Computed values

La3Pd4In2 (C2/m); DFT (r2SCAN); energy above hull: 53 meV/atom; cohesive energy: 4.49 eV/atom; states at Fermi level: 0.63 per eV per atom; unenhanced Sommerfeld coefficient: 13.41 mJ/(mol K²); density: 8.29 g/cm³
TlBiS2 (R-3m); r2SCAN+rVV10; isochoric heat capacity (50 K): 50.0 J/(mol K); isochoric heat capacity (100 K): 76.4 J/(mol K); isochoric heat capacity (200 K): 92.4 J/(mol K); isochoric heat capacity (298 K): 96.4 J/(mol K); isochoric heat capacity (600 K): 98.8 J/(mol K); isochoric heat capacity (1000 K): 99.6 J/(mol K)